compound; space group; functional; ω_log [meV]; clean-limit London penetration depth [nm]; intrinsic coherence length ξ_0 [nm]; relative spread of the superconducting gap Δ_k across the Fermi surface [%]; λ_ep⟨(ħω)²⟩ [meV²]
AlTiMo3N6; P6322; GGA-PBEsol; 36.1; 106; 18; 36; 1513